{"compound": "rhombohedral K3Cu(CN)4", "space_group": "R3c, no. 161", "measured": "refractive index = 1.5215 (at 589 nm, in the basal plane), refractive index = 1.519 (at 589 nm, along c)", "method": "DFT (r2SCAN)", "n (E ⊥ c)": 1.580, "refractive index for light polarized along the c axis": 1.571}
{"compound": "rhombohedral LiSr3Be3(BO3)3F4", "space_group": "R3m, no. 160", "method": "DFT (r2SCAN)", "n (E ⊥ c)": 1.599, "refractive index for light polarized along the c axis": 1.543}
{"compound": "La5InS8", "space_group": "I-4", "method": "DFT (r2SCAN)", "n (E ⊥ c)": 2.885, "refractive index for light polarized along the c axis": 2.843}
{"compound": "ZnTa2O6", "space_group": "P321", "method": "DFT (r2SCAN)", "n (E ⊥ c)": 2.234, "refractive index for light polarized along the c axis": 2.361}
{"compound": "orthorhombic K3SbS4", "space_group": "Cmc2_1, no. 36", "method": "DFT (r2SCAN)", "refractive index na (E ∥ a)": 1.934, "n (E ∥ b)": 1.916, "refractive index for light polarized along the c axis": 1.927}
{"compound": "tetragonal GaTiSbO6", "space_group": "P4_2nm, no. 102", "method": "DFT (r2SCAN)", "n (E ⊥ c)": 2.167, "refractive index for light polarized along the c axis": 2.315}
{"compound": "orthorhombic Pb15TiO17", "space_group": "Pmm2, no. 25", "method": "DFT (r2SCAN)", "refractive index na (E ∥ a)": 2.500, "n (E ∥ b)": 2.518, "refractive index for light polarized along the c axis": 2.386}
{"compound": "monoclinic K3VO2(SO4)2", "space_group": "P2_1, no. 4", "method": "DFT (r2SCAN)", "refractive index n for polarisation along θ = 11° from z, φ = 0° from x": 1.515, "n (E ∥ b)": 1.516, "refractive index n for polarisation along θ = 79° from z, φ = 180° from x": 1.554}
{"compound": "trigonal ordered Mg0.5Cd0.5S", "space_group": "P3m1, no. 156", "method": "DFT (r2SCAN)", "n (E ⊥ c)": 2.118, "refractive index for light polarized along the c axis": 2.126}
{"compound": "tetragonal Ag2WS4", "space_group": "P-42m, no. 111", "method": "r²SCAN and r²SCAN+rVV10", "n (E ⊥ c)": 2.307, "refractive index for light polarized along the c axis": 2.073}
{"compound": "orthorhombic PO2F", "space_group": "P2_12_12_1, no. 19", "method": "DFT (r2SCAN)", "refractive index na (E ∥ a)": 1.549, "n (E ∥ b)": 1.472, "refractive index for light polarized along the c axis": 1.544}
{"compound": "orthorhombic SrGe6N8", "space_group": "Imm2, no. 44", "method": "DFT (r2SCAN)", "refractive index na (E ∥ a)": 2.212, "n (E ∥ b)": 2.263, "refractive index for light polarized along the c axis": 2.237}
{"compound": "ScSnF7", "space_group": "P21", "method": "DFT (r2SCAN)", "refractive index n for polarisation along θ = 87° from z, φ = 180° from x": 1.518, "refractive index n for polarisation along θ = 3° from z, φ = 0° from x": 1.532, "n (E ∥ b)": 1.540}
{"compound": "hexagonal Er3CuSiS7", "space_group": "P6_3, no. 173", "method": "DFT (r2SCAN)", "n (E ⊥ c)": 2.643, "refractive index for light polarized along the c axis": 2.590}
{"compound": "Ga2TeSe2", "space_group": "Cc", "method": "r²SCAN and r²SCAN+rVV10", "refractive index n for polarisation along θ = 72° from z, φ = 0° from x": 2.685, "n (E ∥ b)": 2.695, "refractive index n for polarisation along θ = 18° from z, φ = 180° from x": 2.780}
{"compound": "rhombohedral SnNb2O6", "space_group": "R3m, no. 160", "method": "DFT (r2SCAN)", "n (E ⊥ c)": 2.348, "refractive index for light polarized along the c axis": 2.331}